Computed values

Compound & Space group & System & Theory & Lowest optical phonon at the zone centre (negative if imaginary) [cm⁻¹] \\
\hline
orthorhombic Ir5Mo & Cmmm & - & r2SCAN meta-GGA & 96.98 \\
tetragonal TlBa2O3Br & P4/nmm & - & DFT (PBEsol) & -60.80 \\
rhombohedral AlB3As4 & R3m & at 10 GPa & PET-MAD-S 1.6 (machine-learned potential) & 66.10 \\
monoclinic Co2SbAsO2 & P21 & - & PET-MAD-S 1.6 (machine-learned potential) & 132.4 \\